Simulation summary

[PBE] HCu2PO5 in Pnnm, chlorine incorporated on the oxygen sublattice (site 2 of 4), 1 of 20 replaced: mean dopant–nearest-neighbour distance = 2.083 Å, lattice volume change on a per-atom basis = 12.32 %